When a (3 1 1)-oriented orthorhombic MnNi2 surface in Cmmm is calculated with DFT (r2SCAN), the adsorption energy of whole H2O in r2SCAN is -0.55 eV.
We ran DFT (r2SCAN) on a (1 3 0)-oriented orthorhombic Mn3B surface in Cmcm and found that its adsorption energy of whole H2O in r2SCAN is -0.60 eV.